At the PBE level, anatase-type ZrO2 (-3% (110) biaxial strain) (remark: doubtful) shows a hole mass (harmonic mean over directions) of 1.690 m_e. At the PBEsol level, CdP2O6 (space group P-31m) (with the lattice vectors of CdAs2O6) (remark: doubtful) shows a hole mass (harmonic mean over directions) of 2.082 m_e.